NaSnCl3 (sodium tin chloride) (Cmc2_1), on the lattice of NaSnBr3 | M08-HX | calculated lowest direct bandgap 5.667 eV
GaBN2 (P3m1), +2% biaxial strain in the (0001) plane, other dimensions held | GW (G0W0@r²SCAN) | calculated lowest direct bandgap 4.863 eV
ZrTi2Se6 (zirconium titanium selenide) (R-3), +1.5% biaxial strain in the (0001) plane | HSE12s | calculated lowest direct bandgap 1.123 eV
SbAlF6 (R-3), on the lattice of IrAlF6 | HISS | calculated lowest direct bandgap 6.135 eV
SnPt2Se6 (tin platinum selenide) (C2/m), +1% uniaxial strain along [010], other dimensions held | HSE06+D3(BJ) | calculated lowest direct bandgap 1.517 eV
MgHg3S4 (magnesium mercury sulfide) (P-43m) | evGW0@r²SCAN | calculated lowest direct bandgap 1.182 eV
InGaSeTe (P3m1), -1.5% biaxial strain in the (0001) plane | DD-r²SCANH+SOC | calculated lowest direct bandgap 0.966 eV
C13H10N4O5 (C2) | r²SCAN+D3(BJ) | calculated lowest direct bandgap 2.112 eV